Computed values

## Sc2Nb3Si4 [P21/c, #14]
r2SCAN meta-GGA results
calculated band gap E_g: 0.00 eV

## C11H14ClNO2 [P21, #4]
r²SCAN+rVV10 results
calculated band gap E_g: 4.30 eV